crystal & space group & method & result \\
\hline
Co16RuFe & No. 12 & DFT (r2SCAN) & unit cell volume (36 atoms) 400.2 Å³; volume per atom 11.12 Å³ \\
Mg3Fe3As4O16 & No. 14 & r2SCAN+U & unit cell volume 647.4 Å³; number of formula units Z 2 \\